Computed values

Calculations on MoWBC2 (#44) (superlattice with 1/1 periodicity) with PET-MAD-S 1.6 (machine-learned potential) yield a volume per atom of 9.2 A^3/atom. Calculations on Ba2CuZn4Ge3 (#115) with DFT (PBEsol) yield a volume per atom of 20.5 A^3/atom. Calculations on SrZrPt2Ga2 (#164) with r2SCAN meta-GGA yield an ε″ (interband, 3 eV) of 15 and an ε″ (interband, 5 eV) of 8.1. With r2SCAN meta-GGA, we obtain for Ti2PdPt3 (#65) a net magnetic moment μ of 0.21 μ_B/atom. With r2SCAN+U, we obtain for Cs4CeF7 (#12) a net magnetic moment μ of 0.08 μ_B/atom. With r2SCAN meta-GGA, we obtain for SrPdN (#131) a maximum ρλ over the transport axes of 761 ×10⁻¹⁶ Ω m². Calculations on Pd3Ag (#221) (ε_biax = -2.25% in the (001) plane, all other strains zero) with MACE-MPA-0 (machine-learned potential) yield a lowest zone-centre optic mode frequency (negative when imaginary) of 132.9 1/cm. Calculations on Pd6P (P21/c) with r2SCAN meta-GGA yield an ε′(633 nm) of -6.5 and an imaginary part of the dielectric function at 633 nm of 18. Calculations on Mg2Pd3Ag (#164) with r2SCAN meta-GGA yield a Mg–Pd nearest-neighbor distance of 2.68 Å and a Pd–Ag nearest-neighbor distance of 2.74 Å. Calculations on Ba2Fe2As4O11 (#140) with PBEsol+DMFT at 600 K with no U on the anions yield an optical absorption edge of the insulator at α = 5 μm⁻¹ from dynamical mean-field theory of 3.6 eV, a DMFT absorption coefficient at 633 nm of 0.0 per μm, a R(633 nm) from DMFT of 12 %, a paramagnetic-phase gap from DMFT optics of 2.8 eV and a DMFT solar absorptance of a 200 nm film of 2 %. Calculations on BaSb3 (#12) with r2SCAN + spin-orbit coupling (remark: The undoped crystal's own electrons and holes change the coefficient by 10 μV/K or more up to 10²⁰ per cm³ at 300 K, up to 10²⁰ at 600 K and up to 10²¹ at 900 K, and the second set's often at heavier doping and lower temperature too. Those values, of which some even have their sign reversed, hang on the overlap, and on giving electrons and holes the same relaxation time. r2SCAN can close a real gap. HSE06 gives these bands no gap) yield a ratio of electrical conductivity to relaxation time along the highest-conductivity axis at room temperature without doping of 96 ×10¹⁸ per Ω m s, a ratio of electrical conductivity to relaxation time along the highest-conductivity axis at 600 K without doping of 97 ×10¹⁸ per Ω m s, a ratio of electrical conductivity to relaxation time along the highest-conductivity axis at 900 K without doping of 100 ×10¹⁸ per Ω m s, a σ2/τ (undoped, 300 K) of 42 ×10¹⁸ per Ω m s, a σ2/τ (undoped, 600 K) of 44 ×10¹⁸ per Ω m s and a σ2/τ (undoped, 900 K) of 46 ×10¹⁸ per Ω m s. With r2SCAN with HSE06 band edges, we obtain for a missing Cu atom in AgCuAl2Se4 (#121) (in the growth limit that most favours this defect) a defect formation energy at the valence band maximum (q = 0) of 0.34 eV and a defect formation energy at the valence band maximum (q = -1) of 0.47 eV. With r2SCAN meta-GGA, we obtain for Ti3Ge2 (#127) a bulk modulus B of 139 GPa. With r2SCAN meta-GGA, we obtain for La2RhSi3 (P6/mmm) (remark: metallic, and in good metals electrons carry most of the heat) an electronic part of the thermal conductivity at room temperature derived from the electrical resistivity via the W–F law of 17 W/(m K), a B/G ratio of 1.67, a longitudinal acoustic velocity of 5.51 km s⁻¹, a S-wave velocity VS of 3.18 km s⁻¹, an average acoustic velocity of 3.53 km s⁻¹, a Debye characteristic temperature of 377 K and a minimum phonon thermal conductivity of 0.85 W/(m K). Calculations on free carriers (electrons) in LaCoAl4 (#51) with HSE06 + spin-orbit coupling yield a Seebeck coefficient at 600 K and a carrier concentration of 1e+18 cm⁻³ of -15 μV/K, a Seebeck coefficient at 600 K and a carrier concentration of 1e+19 cm⁻³ of -15 μV/K, a Seebeck coefficient at 600 K and a carrier concentration of 1e+20 cm⁻³ of -20 μV/K and a Seebeck coefficient at 600 K and a carrier concentration of 1e+21 cm⁻³ of -45 μV/K. Calculations on NbNi4Ir (#216) with r2SCAN meta-GGA yield a magnetic moment on the niobium atom of -0.09 μ_B, a magnetic moment on the nickel atom of 0.44 μ_B and a magnetic moment on the iridium atom of 0.29 μ_B. Calculations on RbLiZrF6 (#149) (fixed CsLiZrF6 cell) with DFT (PBEsol) yield a lowest zone-centre optic mode frequency (negative when imaginary) of 48.49 1/cm, a one-third of the trace of the high-frequency dielectric tensor of 1.948, a n_avg (long-wavelength limit, mean over directions) of 1.395 and an optical birefringence (extraordinary minus ordinary) of -0.021. Calculations on Rb2NaScBi2 (#72) with r2SCAN+rVV10 yield an average QTAIM charge of Rb of 0.72 e, an average QTAIM charge of Na of 0.78 e, an average QTAIM charge of Sc of 1.51 e and an average QTAIM charge of Bi of -1.87 e. With r2SCAN+U, we obtain for Mn4O5(OH)3 (#1) a calculated direct gap Eg^dir of 0.36 eV. With r2SCAN meta-GGA, we obtain for the Mössbauer signal from 121Sb nuclei in Ba2Sb2O5 (#62) a site-averaged isomer shift δIS (rel. to InSb) of -0.77 mm/s. Calculations on VMoPt4 (#123) with r2SCAN meta-GGA yield a ħω_p of 4.99 eV, a root-mean-square Fermi velocity of 4.99 ×10⁵ m/s, a ρλ of 12.0 ×10⁻¹⁶ Ω m², an ωp,min of 2.63 eV, a largest principal plasma frequency of 5.82 eV and a ρ × λ (best axis) of 9.10 ×10⁻¹⁶ Ω m². Calculations on Mg3TiNi2 (Fd-3m) with r2SCAN meta-GGA yield a crystal density of 4.11 g/cm3, an energy relative to the most stable decomposition products of -30 meV/atom, an atomisation energy per atom of 3.43 eV atom⁻¹ and an electronic DOS g(EF) of 0.43 per eV per atom. With r2SCAN+rVV10, we obtain for Pa2TeCl8 (#12) a mh* (∥ b) of 20 mₑ and a hole effective mass along a direction 6° from [10−1] of 27 mₑ. With r2SCAN+rVV10, we obtain for C4H6O3 (#14) an energy above the ground-state hull of 209 meV/atom, an atomisation energy per atom of 4.64 eV atom⁻¹ and a crystal density of 1.63 g/cm3.